r2SCAN+rVV10 with HSE06 band edges predicts that Fm-3m Ag(111) on P4/nmm Ba2OTe(001) (remark: this method failed a lab check: a barrier's change between two metals on one substrate) has a Schottky barrier height for electrons of 0.653 eV and a Schottky barrier height for holes of 1.76 eV.
r2SCAN with HSE06 band edges predicts that a Ba contact on 3C-SiC (100) (remark: this method failed its lab check) has a Schottky barrier height for electrons of 0.98 eV and a Schottky barrier height for holes of 1.24 eV.
r2SCAN with HSE06 band edges predicts that a PtBi contact on β-Ga$_2$O$_3$ (100) (remark: this method failed its lab check) has a Schottky barrier height for electrons of 0.63 eV and a Schottky barrier height for holes of 3.56 eV.
r2SCAN+rVV10 with HSE06 band edges predicts that the Fm$\bar{3}$m Pt (100)/Fm$\bar{3}$m CaSe (100) interface (remark: this method failed a lab check: a barrier's change between two metals on one substrate) has a Schottky barrier height for electrons of 1.46 eV and a Schottky barrier height for holes of 1.39 eV.
r2SCAN with HSE06 band edges gives a TaB$_2$ contact on 4H-SiC (0001) (remark: this method failed its lab check) a Schottky barrier height for electrons of 0.03 eV and a Schottky barrier height for holes of 3.10 eV.
r2SCAN+rVV10 with HSE06 band edges gives the P6/mmm TaB$_2$ (0001)/R$\bar{3}$m Ba$_3$P$_2$O$_8$ (01$\bar{1}$5) interface, fit 2 (remark: this method failed a lab check: a barrier's change between two metals on one substrate) a Schottky barrier height for electrons of 2.22 eV and a Schottky barrier height for holes of 4.84 eV.
r2SCAN+rVV10 with HSE06 band edges predicts that the P4/mmm TiAl (110)/R$\bar{3}$m Ba$_3$Nb$_2$O$_8$ (01$\bar{1}$2) interface (remark: this method failed a lab check: a barrier's change between two metals on one substrate) has a Schottky barrier height for electrons of 1.70 eV and a Schottky barrier height for holes of 4.49 eV.
r2SCAN+rVV10 with HSE06 band edges predicts that the P6/mmm CoSn (10$\bar{1}$0)/Pca2$_1$ Bi$_2$MoO$_6$ (110) interface (remark: this method failed a lab check: a barrier's change between two metals on one substrate) has a Schottky barrier height for electrons of 0.271 eV and a Schottky barrier height for holes of 2.77 eV.
r2SCAN with HSE06 band edges gives an Os contact on InP (110) (remark: this method failed a lab check: a barrier's change between two contacts on one III–V crystal; this method failed a lab check: a barrier's change between two nitrides or other such compounds on Si or Ge) a Schottky barrier height for electrons of -0.134 eV and a Schottky barrier height for holes of 1.47 eV.
r2SCAN with HSE06 band edges predicts that a HfSi contact on Si (111), with interfacial H (remark: this method failed its lab check) has a Schottky barrier height for electrons of 0.15 eV and a Schottky barrier height for holes of 0.97 eV.
r2SCAN+rVV10 with HSE06 band edges gives the P2$_1$/m TaSe$_3$ (10$\bar{2}$)/I$\bar{4}$2d MgGeAs$_2$ (110) interface, fit 2 (remark: this method failed a lab check: a barrier's change between two metals on one substrate) a Schottky barrier height for electrons of 1.15 eV and a Schottky barrier height for holes of 0.368 eV.
r2SCAN with hybrid band edges gives amorphous Mg$_{0.8}$Ba$_{0.2}$O on 1L WS$_2$ (remark: a learned potential made the glass; this method failed its lab check) a conduction band offset (CBO, barrier for electrons) of 3.209 eV and a valence band offset (VBO, barrier for holes) of 0.093 eV.